crystal	symmetry	system	method	remark	result
tetragonal InGaSb2(100) [zincblende (110)] with a cubic SrTiO3(110) overlayer	-	-	r²SCAN+rVV10	-	W_sep 0.55 J/m²; shortest distance across the interface 1.90 Å; interface dipole (ID) -0.43 eV
MnNiN	P21212	2 + 2 superlattice	HSE06	doubtful	calculated electronic band gap 0.0 eV
TiO2 glass	-	substitutional Fe impurity at the Ti site (Fe_Ti), averaged over sites	HSE06	this method failed its lab check; a learned potential made the glass; the carrier often lies away from the defect	(2-/3-) defect level above the top of the valence band 3.66 eV; (2-/3-) defect level below the bottom of the conduction band 0.59 eV
tetragonal AlInP2(112) [zincblende (110)] with an α-Pt2Si(112) overlayer	-	-	r²SCAN+rVV10	-	shortest distance across the interface 2.34 Å; interface dipole (ID) 0.691 eV
CuAu4	C2/m	-	r2SCAN	-	calculated electronic band gap 0.0 eV
cadmium diphosphide (CdP2)	I4_122, no. 98	-	r2SCAN	-	shortest P–P distance 2.21 Å; first-neighbor distance r(Cd–P) 2.63 Å
MoNi3	Pmmm, no. 47	-	PBEsol	without LO-TO splitting	highest-frequency Γ mode without LO–TO splitting 272 1/cm
Ag4Cu	C2/m	-	r²SCAN+D4	-	average DOS within approximately ±0.4 eV of the Fermi level 0.264 states/eV per atom
Ca4PdN2	Cmcm, no. 63	substitutional C impurity at the N site (C_N), optimal growth conditions for forming the defect	r²SCAN with HSE06 band edges	-	ΔE_f(q = +3) with the Fermi energy at the VBM 1.37 eV; ΔE_f(q = +1) with the Fermi energy at the VBM 2.02 eV; ΔE_f(q = -1) with the Fermi energy at the VBM 3.48 eV
KCuPdF6	P2, no. 3	-	r²SCAN shifted to the HSE06 gap	-	calculated onset energy in excess of the band gap E_g 0.03 eV; photon energy at which the direct absorption coefficient reaches 10 μm⁻¹ 3.93 eV; direct absorption coefficient at 589 nm 1.8 per μm; ideal PCE at 0.5 μm absorber thickness (direct transitions only) 12.3 %
Ni2InBi	P-6m2, no. 187	-	r2SCAN	-	a-axis lattice constant 5.359 Å; c lattice constant 8.665 Å
MnCoZn	P3m1, no. 156	-	r2SCAN	-	m(Mn) 3.52 μ_B; m(Co) 1.78 μ_B; m(Zn) -0.06 μ_B